DFT results

- tetragonal AcHg6 (No. 123), (113) face: r2SCAN work function 3.52 eV
- tetragonal MoRh (No. 123), (110) face, 5.8-Å-thick slab: PBEsol density of states N(E) averaged over approximately E_F ± 0.2 eV 1.288 states/eV per atom
- monoclinic Hf3ZrN (No. 6): r2SCAN atomic volume 18.7 A^3/atom
- trigonal BaNbSbO6 (No. 149): PBEsol calculated minimum direct band gap 2.503 eV
- monoclinic Mg2Ag3Zn2 (No. 12): r2SCAN imaginary part of the interband dielectric function at 0.5 eV 93, imaginary part of the interband dielectric function at 0.75 eV 36, imaginary part of the interband dielectric function at 1 eV 20, imaginary part of the interband dielectric function at 1.25 eV 15, imaginary part of the interband dielectric function at 1.5 eV 13, imaginary part of the interband dielectric function at 2 eV 17
- tetragonal EuIr4In2Ge4 (No. 121): r2SCAN vibrational Helmholtz free energy at 50 K 27 meV/atom, vibrational Helmholtz free energy at 100 K 22 meV/atom, vibrational Helmholtz free energy at 200 K 0.0 meV/atom, vibrational Helmholtz free energy at 298 K -33 meV/atom, vibrational Helmholtz free energy at 600 K -177 meV/atom, vibrational Helmholtz free energy at 1000 K -429 meV/atom
- magnesium-zirconium-titanium amorphous alloy (50 at.% Mg, 30 at.% Zr and 20 at.% Ti): r2SCAN (remark: a learned potential made the glass) mass per unit volume 3.769 g/cm3, average number of nearest neighbors per atom 12.3, mean bond length ⟨d⟩ 3.122 Å, E_form 0.160 eV atom⁻¹
- KSbO3-type La3Ir3O11: r2SCAN modulus of elasticity in shear 57 GPa, Young's modulus 153 GPa
- trigonal YAgZnF6 (No. 163): r²SCAN with spin–orbit coupling valence-band spin-splitting energy 0.00 meV, valence-band spin-splitting strength α_v 0.00 eV Å, conduction-electron spin splitting 0.00 meV, coefficient α of the linear-in-k spin splitting in the conduction band 0.00 eV Å
- monoclinic CsBaTaS4 (No. 11): r²SCAN+rVV10 bulk elastic modulus 13 GPa
- cubic SrZrO3 (Pm-3m): HSE06 ion-clamped dielectric constant 3.99, refractive index 2.00, n_max − n_min 0.000, reflectivity below the band gap 0.111, electronic polarizability 8.50 Å³ per formula unit
- Ag2ZnSnS4 (I-4), Li on Zn's site: r²SCAN with HSE06 band edges charge-state transition level (0/−) referenced to the VBM 0.08 eV, charge-state transition level (0/−) under the CBM 1.55 eV